Calculated properties

Hf2Fe3Si (P63/mmc); r2SCAN + spin-orbit coupling; orbital moments (spins along c, Fe): 0.050 μB; orbital moments (spins along a, Fe): 0.064 μB
monoclinic Sr2Ag(PO4)2 (C2/m); r²SCAN; elastic constant (C46): 9.2 GPa
Bi6AtO12 (R-3); HSE06; calculated band gap: 0.90 eV
monoclinic C5H11KO8S (P21); r2SCAN+rVV10; field gradient Vzz (K): 0.88 ×10²¹ V/m²; field gradient's asymmetry (K): 0.45; quadrupole coupling size (K): 1.28 MHz; highest NQR line (K): 0.659 MHz; field gradient Vzz (S): -2.88 ×10²¹ V/m²; field gradient's asymmetry (S): 0.33
trigonal IrCu2Zn6 (P-3m1); r²SCAN; calculated band gap: 0.00 eV
K2FeSnCl6 (P-1); r2SCAN+U+rVV10; volume: 27.0 Å³/atom
monoclinic Rb3Bi2ScSe6 (C2/m); r2SCAN+rVV10; mean Bader charge (Rb): 0.78 e; mean Bader charge (Bi): 1.19 e; mean Bader charge (Sc): 1.83 e; mean Bader charge (Se): -1.09 e
tetragonal RhAuCd2In2 (P4/mmm); r2SCAN+SOC (remark: doubtful: it includes the strain energy of another functional's geometry); formation energy: -0.24 eV/atom
cubic Fr2TlCrF6 (Fm-3m); r2SCAN+U; mean spins with what they induce (Cr): 3 μB
rhombohedral SnNb3(PO4)6 (R3); r2SCAN shifted to the HSE06 gap; refractive index at long wavelengths: 2.09; electronic permittivity: 4.38; refractive index at 589 nm: 1.56; birefringence at long wavelengths: 0.274; birefringence at 589 nm: 0.345; onset of direct absorption at 1 per μm: 1.06 eV
monoclinic Mn2AsPO7 (Cm); r2SCAN+U; elastic constant (C46): 2.8 GPa
monoclinic Ba2Ag2HfSe5 (C2/m); HSE06 + spin-orbit coupling; undoped Seebeck coefficient (best conducting, 600 K): -178 μV/K; undoped Seebeck coefficient (best conducting, 900 K): -208 μV/K; undoped Seebeck coefficient (second, 600 K): 528 μV/K; undoped Seebeck coefficient (second, 900 K): 411 μV/K; undoped Seebeck coefficient (third, 600 K): -83 μV/K; undoped Seebeck coefficient (third, 900 K): -55 μV/K
orthorhombic SrPtZn (Pnma); r²SCAN; volume: 21.8 Å³/atom
orthorhombic Co2Si(001) contact on trirutile ZnSb2O6(100); r2SCAN+rVV10 with HSE06 band edges (remark: this method failed a lab check: a barrier's change between two metals on one substrate); electron barrier: -0.524 eV; hole barrier: 3.34 eV
rhombohedral RbTbS2(10-11)/wurtz-stannite Cu2MgSiS4(110) junction; r2SCAN+rVV10; work of separation: 0.58 J/m²; shortest distance across: 2.27 Å; interface dipole: -1.55 eV
monoclinic Na2Mg3H8 (C2/m); HSE06; calculated least direct gap: 5.11 eV; calculated band gap with spin-orbit coupling: 4.80 eV
orthorhombic La3Cu2In9 (Immm); r²SCAN; elastic constant (C11): 112 GPa; elastic constant (C12): 55.6 GPa; elastic constant (C13): 37.3 GPa; elastic constant (C22): 84.8 GPa; elastic constant (C23): 40.1 GPa; elastic constant (C33): 104 GPa
rhombohedral YInSeS (R3m); r2SCAN+rVV10; energy above hull: 86 meV/atom; cohesive energy: 4.74 eV/atom; density: 4.82 g/cm³
monoclinic C4H12CuN10O2 (P21/c); r2SCAN+rVV10; site moments (Cu): 0.66 μB
monoclinic K2PbCeBr8 (P2/m); r2SCAN+rVV10; electrons per atom (filled shells, K 3p): 6.0; band centre from the valence band top (filled shells, K 3p): -12.26 eV; electrons per atom (filled shells, Pb 6s): 2.0; band centre from the valence band top (filled shells, Pb 6s): -6.53 eV; electrons per atom (filled shells, Pb 6p): 1.3; electrons per atom (filled shells, Ce 5d): 2.0
tetragonal Sc2Ru5B2Sb (P4/mbm); r²SCAN; wavelength (dip in reflectance): 630 nm; reflectance (dip in reflectance): 42 %
orthorhombic Y2WO6(001) (P212121), terminated by 2 O, with O beneath, from the bulk band edges; HSE06; surface electron affinity: 4.15 eV
cubic Laves phase YPt2(100)/tetragonal AgAuF4(100) junction; r2SCAN+rVV10; shortest distance across: 2.03 Å; interface dipole: -2.68 eV
BaSc2Te4 (Pnma), interstitial Te, in the growth that favours it most; r2SCAN+rVV10 with HSE06 band edges (remark: further charges may be stable); formation energy with Fermi level at valence band top (charge 0): 1.81 eV; formation energy with Fermi level at valence band top (charge -2): 3.82 eV
tetragonal HfZr2Pd4Sb4 (I-42m); r²SCAN; bulk over shear modulus: 2.45; longitudinal sound speed: 4.54 km/s; transverse sound speed: 2.33 km/s; mean sound speed: 2.61 km/s; Debye temperature: 274 K; minimum lattice thermal conductivity: 0.64 W/(m K)
Rb2PaS3 (C2/m); r2SCAN+rVV10; electron density of states mass: 7.9 m_e; effective density of conduction states at 300 K: 5.6e+20 per cm³; distance to the next conduction band of its spin: 0.04 eV; hole density of states mass: 31 m_e; effective density of valence states at 300 K: 4.3e+21 per cm³; distance to the next valence band of its spin: 2.14 eV
GeNb(PO4)3 (R3c); r²SCAN; mean electron effective mass: 3.10 m_e
tetragonal BaMg2CoGa (P4/mmm); r²SCAN; log moment slope with log volume: 2.30; hydrostatic bulk modulus: 44.5 GPa
tetragonal Ti3PdZn2 (P4mm); r²SCAN; elastic constant (C11): 176 GPa; elastic constant (C12): 126 GPa; elastic constant (C13): 115 GPa; elastic constant (C33): 171 GPa; elastic constant (C44): 98.6 GPa; elastic constant (C66): 111 GPa
CuIn4N4 (P-6m2), (0001) surface; r²SCAN; work function: 3.60 eV
rhombohedral Sc4Ir2PtZn (R-3m); r²SCAN; mean Bader charge (Sc): 1.62 e; mean Bader charge (Ir): -2.08 e; mean Bader charge (Pt): -1.72 e; mean Bader charge (Zn): -0.58 e
trigonal RbRhTeO6 (P312); r2SCAN + spin-orbit coupling; magnetic anisotropy constant: -4.58 MJ/m³; magnetic anisotropy energy: -4.3 meV per magnetic atom